DFT results

compound & space group & system & functional & remark & result \\
\hline
Fe$_{5}$O$_{3}$F$_{7}$ & C2 & - & r2SCAN+U & - & net magnetization 0.20 Bohr magnetons per atom \\
Hg$_{2}$ZnTe$_{3}$ & Cc & hole carriers & r2SCAN+SOC & The undoped crystal's own electrons and holes change the coefficient by 10 μV/K or more up to 10¹⁹ per cm³ at 300 K, up to 10¹⁹ at 600 K and up to 10²⁰ at 900 K, and the second set's often at heavier doping and lower temperature too. Those values, of which some even have their sign reversed, hang on the gap, and on giving electrons and holes the same relaxation time. r2SCAN usually makes a gap too narrow. HSE06 gives these bands a gap of 0.38 eV & largest ratio of power factor to scattering time at room temperature 4.5 ×10¹⁰ W/(m K² s); largest ratio of power factor to scattering time at 600 K 14 ×10¹⁰ W/(m K² s); largest ratio of power factor to scattering time at 900 K 26 ×10¹⁰ W/(m K² s) \\
Ca$_{2}$PdPt$_{3}$Sn$_{4}$ & P$\bar{4}$m2 & - & r2SCAN meta-GGA & - & ΔE$_{f}$ -0.79 eV/atom \\
Cs$_{2}$Sn(IO$_{3}$)$_{6}$ & R$\bar{3}$ & - & r2SCAN meta-GGA & - & density of states effective mass for electrons 1.3 m_0; effective density of states in the conduction band at room temperature 3.7e+19 cm^-3; CB1–CB2 separation 0.19 eV; valence-band hole effective mass 9.3 m_0; m*$_{DOS}$,h 13 m_0; valence band effective density of states N$_{v}$ at room temperature 1.1e+21 cm^-3 \\
Li$_{3}$YSe$_{3}$ & R$\bar{3}$ & - & r2SCAN meta-GGA & - & mean Li Bader volume 3.8 Å³; mean Y Bader volume 15.2 Å³; mean Se Bader volume 42.4 Å³ \\
BeGeAs$_{2}$ & P4$_{1}$2$_{1}$2 & - & r2SCAN meta-GGA & - & theoretical band-gap energy 0.62 eV \\
La$_{2}$S$_{3}$ & C2/m & - & r2SCAN+rVV10 & - & density of states effective mass for electrons 1.4 m_0; effective density of states in the conduction band at room temperature 4.1e+19 cm^-3; CB1–CB2 separation 0.35 eV; valence-band hole effective mass 2.2 m_0; m*$_{DOS}$,h 3.0 m_0; valence band effective density of states N$_{v}$ at room temperature 1.3e+20 cm^-3 \\
ZrGa$_{2}$ & Cmmm & - & r2SCAN meta-GGA & - & average Bader charge of Zr 1.24 e; average Bader charge of Ga -0.62 e \\
CuPdSbS$_{3}$ & P2$_{1}$2$_{1}$2$_{1}$ & substitutional magnesium on the copper site (MgCu) & DD-RSH-CAM & further charges may be stable & charge-state transition level (+/0) referenced to the VBM 1.41 eV; charge-state transition level (+/0) under the CBM 0.02 eV \\
La$_{5}$SbTe$_{5}$ & C2/m & - & HSE06 hybrid DFT & - & theoretical band-gap energy 0.00 eV \\
Tl$_{3}$PbNi$_{2}$F$_{9}$ & P$\bar{3}$m1 & - & r2SCAN+U & - & m$_{e}$* 0.82 m_0 \\
GaCr3S6 & P3m1 & - & r2SCAN meta-GGA & - & atomic volume 18.4 Å³/atom \\
K3PdH3 & P42/mnm & - & r2SCAN meta-GGA & - & m$_{e}$* 0.71 m_0 \\
Ti$_{3}$ZrC$_{3}$ & Cmcm & in the unit cell of Ti$_{3}$VC$_{3}$ & BLYP & - & density of states within about 0.4 eV of the Fermi energy 0.417 states/eV per atom \\
Y$_{5}$Bi$_{2}$O$_{6}$F$_{9}$ & Aem2 & - & r2SCAN meta-GGA & - & ΔE$_{f}$ -3.64 eV/atom \\
Cu$_{2}$InGaS$_{4}$ & I$\bar{4}$ & - & r2SCAN meta-GGA & - & 16 component of the elastic stiffness tensor in Voigt notation -0.7 GPa \\
W$_{6}$PCl$_{17}$ & C2 & - & r2SCAN+U+rVV10 & - & vibrational free energy at 50 K 36 meV atom⁻¹; vibrational free energy at 100 K 32 meV atom⁻¹; vibrational free energy at 200 K 13 meV atom⁻¹; vibrational free energy at 298 K -16 meV atom⁻¹; vibrational free energy at 600 K -146 meV atom⁻¹; vibrational free energy at 1000 K -377 meV atom⁻¹ \\
sarcopside-type Co$_{3}$(PO$_{4}$)$_{2}$ & - & - & r2SCAN+U & - & saturation magnetization 0.24 T \\
Ti2Ta2Co4Al5Ni3 & Cm & - & MACE-MPA-0 (machine-learned potential) & - & Voigt–Reuss–Hill shear modulus 39.38 GPa; isotropic Young's modulus in the Voigt–Reuss–Hill (VRH) scheme 108.5 GPa; highest phonon frequency at q = 0 for the cell used in the calculation 376.3 cm-1; Poisson's ratio (Voigt–Reuss–Hill average) 0.377; aggregate compressional wave velocity V$_{P}$ 5.080 km/s; transverse acoustic velocity v$_{T}$ in polycrystalline form 2.254 km/s \\
Ga5As2Sb3 & I-4m2 & +0.8% uniaxial strain along [110] & GAM & - & strain energy 0.248 meV atom⁻¹; tension-positive uniaxial stress 0.468 GPa \\
NdRhO$_{3}$ & Cmcm & - & r2SCAN meta-GGA & - & volumetric mass density 8.23 g/cm3; energy above the convex hull of competing phases 45 meV atom⁻¹ \\
Li8N2Te & I41md & C on N's site & r2SCAN with HSE06 band edges & - & number of unpaired electrons (q = +1) 2; number of unpaired electrons (q = 0) 1; number of unpaired electrons (q = -1) 0.00 \\
Cu$_{3}$CrSe$_{4}$ & P$\bar{4}$3m & - & r2SCAN meta-GGA & - & 11 component of the elastic stiffness tensor in Voigt notation 66.5 GPa; 12 component of the elastic stiffness tensor in Voigt notation 22.4 GPa; 44 component of the elastic stiffness tensor in Voigt notation 16.3 GPa \\
La$_{2}$Ni$_{2}$Ag (0 1 0) & Immm & non-spin-polarized & r2SCAN+rVV10 & - & γ$_{surf}$ 1.17 J/m² \\
Nb2Rh5Si & Pbam & - & r2SCAN meta-GGA & - & niobium electric field gradient (V$_{zz}$) -1.93 ×10²¹ V/m²; EFG asymmetry parameter η at the Nb site 0.94; magnitude of C$_{Q}$(Nb) 15.0 MHz; Nb NQR frequency ν$_{NQR}$ (highest line) 2.31 MHz; silicon electric field gradient (V$_{zz}$) 2.83 ×10²¹ V/m²; EFG asymmetry parameter η at the Si site 0.51 \\
BaRh$_{6}$Ga$_{12}$ & R$\bar{3}$m & - & r2SCAN meta-GGA & - & atomic volume 17.0 Å³/atom \\
RhAuCd$_{2}$In$_{2}$ & P4mm & 3/3 superlattice & PET-MAD-S 1.6 (machine-learned potential) & - & ΔE$_{f}$ -0.24 eV/atom \\
Rb3NaCe2S6 & C2/m & - & r2SCAN+rVV10 & - & density of states effective mass for electrons 25 m_0; effective density of states in the conduction band at room temperature 3.1e+21 cm^-3; CB1–CB2 separation 0.00 eV; valence-band hole effective mass 3.6 m_0; m*$_{DOS}$,h 11 m_0; valence band effective density of states N$_{v}$ at room temperature 9e+20 cm^-3 \\
SrAs (10$\bar{1}$0) [P$\bar{6}$2m] with a SrMoO$_{4}$ (101) [I4$_{1}$/a] overlayer & - & - & r2SCAN+rVV10 & - & work of separation per unit area 0.703 J/m²; shortest nearest-neighbor distance across the interface 2.59 Å; potential step due to the interface dipole -1.05 eV \\
SrZnF$_{4}$ (001) [I4$_{1}$/a]/As$_{2}$Te$_{3}$ (001) [C2/m] stack & - & - & r2SCAN+rVV10 with HSE06 band edges & - & valence band lineup (SrZnF$_{4}$ measured from As$_{2}$Te$_{3}$) -5.24 eV; conduction band lineup (SrZnF$_{4}$ measured from As$_{2}$Te$_{3}$) 1.75 eV \\
La$_{6}$PSe$_{3}$S$_{2}$ & C2/m & - & r2SCAN+rVV10 & - & real part of the dielectric function at 633 nm -0.34; optical dielectric constant (imaginary part, 633 nm) 1.8 \\
Ba$_{2}$PdAu$_{3}$Ge$_{4}$ & P$\bar{4}$m2 & - & r2SCAN meta-GGA & - & Ba 5d projected DOS at the Fermi level (states/eV per Ba atom) 0.52; Pd 4d projected DOS at the Fermi level (states/eV per Pd atom) 0.39; Au 5d projected DOS at the Fermi level (states/eV per Au atom) 0.14; Ge 4s projected DOS at the Fermi level (states/eV per Ge atom) 0.073; Ge 4p projected DOS at the Fermi level (states/eV per Ge atom) 0.58 \\